DFT results

Q: What does GGA-PBE give for Pt₂GeSi (Pmn2₁)?
A: The cell volume is 128.9 Å³ and the number of formula units Z is 2.

Q: What does rVV10 give for tetragonal BiOI (P4/nmm)?
A: The cell volume is 153.4 Å³, the number of atoms in the cell is 6 and the volume per atom is 25.57 Å³.

Q: What does r2SCAN meta-GGA give for Sr₃Si₄P₆ (P2₁/m)?
A: The cell volume (26 atoms) is 588.1 Å³ and the volume per atom is 22.62 Å³.

Task: estimate the PET-MAD-S 1.6 (machine-learned potential) result for Pb₂F₂ClBr (P4mm).
Answer: cell volume 129.6 Å³, number of formula units Z 1 and volume per atom 21.59 Å³

Task: estimate the AM05 result for YNbO₄ (P4̄m2).
Answer: cell volume 67.73 Å³ and number of formula units Z 1

Q: What does r2SCAN meta-GGA give for BaSrCu₂Si₂ (P6̄m2)?
A: The cell volume is 571.6 Å³ and the number of formula units Z is 4.

Q: What does r2SCAN meta-GGA give for MoCrC₂ (P6̄m2)?
A: The cell volume is 37.32 Å³ and the number of atoms in the cell is 4.

Task: estimate the HSE03 result for Y₂PdAg (P4/mmm).
Answer: cell volume 91.59 Å³ and number of atoms in the cell 4